Simulation summary

r2SCAN predicts that La₃GaSi₃ in Imm2, no. 44 (remark: the magnetic order is undecided) has a total magnetization of 0.98 μB per formula unit.
r2SCAN predicts that Hf5GaSb3 in P63/mcm has a total spin moment of 0.00 μB per formula unit.
r2SCAN+U gives Li₃CoNbO₅ in P1, no. 1 a magnetic moment per formula unit of 0.00 μB.
r2SCAN predicts that Sr₂MnSnO₆ in I4/m, no. 87 has a magnetic moment per formula unit of 0.00 μB.
r2SCAN gives ScMnP in P-62m, no. 189 a magnetic moment per formula unit of 2.90 μB.
LDA predicts that URuGa₅ in P4/mmm, no. 123 has a total magnetic moment of 0.00 μB per formula unit.
LDA predicts that WFe3 in Pm-3m has a total spin moment of 0.00 μB per formula unit.
HSE06 predicts that Na₂UO₃ in C2/m, no. 12 has a magnetic moment per formula unit of 2.00 μB.